Simulation summary

According to DFT-PBE, Bi<sub>2</sub>AgRh<sub>2</sub>Li (#164) has a total spin moment of 0.00 μB/formula unit.
At the r2SCAN+rVV10 level, CdI2-type TiCl2 (P-3m1) (remark: the magnetic order is undecided) shows a total spin moment of 0.00 μB/formula unit.
At the r2SCAN+rVV10 level, ScNi<sub>2</sub>Te<sub>4</sub> (#164) (remark: the magnetic order is undecided) shows a total spin moment of 1.23 μB/formula unit.
According to DFT (r2SCAN), SnNaS<sub>2</sub> (#166) has a total spin moment of 0.00 μB/formula unit.
At the DFT (r2SCAN) level, PdSiTe (#198) shows a total spin moment of 0.00 μB/formula unit.
According to DFT (r2SCAN), GaV<sub>3</sub>CN (#164) has a total spin moment of 0.00 μB/formula unit.
At the r2SCAN+rVV10 level, BiAgBa<sub>2</sub> (#225) shows a total spin moment of 0.00 μB/formula unit.
According to PW91, Ti2CrN3 (C2/c) (remark: another spin order may be lower) has a total spin moment of 1.52 μB/formula unit.
According to DFT (r2SCAN), Pb<sub>3</sub>PtNa<sub>2</sub> (#63) has a total spin moment of 0.00 μB/formula unit.
According to r2SCAN+D4, PtI<sub>2</sub> (#58) has a total spin moment of 0.00 μB/formula unit.
According to DFT (r2SCAN), SnInV<sub>4</sub>Nb<sub>2</sub> (#123) has a total spin moment of 0.00 μB/formula unit.
According to PBE+U, Ca2VRuO6 (P21/c, no. 14) (remark: another spin order may be lower) has a total spin moment of 3.0 μB/formula unit.